- C5H6NO7V3 in P21: r2SCAN+rVV10 heat of formation -1.20 eV/atom
- orthorhombic TaBiO<sub>4</sub> in Pnna, No. 52: r2SCANh heat of formation -2.42 eV/atom
- tetragonal GaNiScN in P4/nmm, No. 129: DFT-r2SCAN heat of formation -0.93 eV/atom
- monoclinic CdLiCsO<sub>2</sub> in C2/m, No. 12: DFT-HSE06 heat of formation -1.30 eV/atom
- C18H20Cd2N10O12 in P-1: r2SCAN+rVV10 heat of formation -0.46 eV/atom
- BaTe5 in Cmmm: r2SCAN+rVV10 heat of formation -0.61 eV/atom
- CdSb-type ZnSb: HSE06+D3 heat of formation -0.05 eV/atom [expt.: formation enthalpy -0.0757 eV/atom]
- tetragonal InAu<sub>2</sub>O<sub>4</sub> in I4<sub>1</sub>/a, No. 88: DFT-PBEsol heat of formation -0.59 eV/atom
- tetragonal Cd<sub>2</sub>Rh in P4/mmm, No. 123: DFT (LDA) heat of formation -0.10 eV/atom
- VPt3S3Se5 in P3m1: r2SCAN+D3(BJ) heat of formation -0.54 eV/atom
- orthorhombic RhNi<sub>3</sub>Hf<sub>4</sub> in Pmm2, No. 25: DFT-r2SCAN heat of formation -0.59 eV/atom
- monoclinic Ga<sub>3</sub>AlP<sub>2</sub>Sb<sub>2</sub> in Pm, No. 6: DFT-PBEsol heat of formation -0.23 eV/atom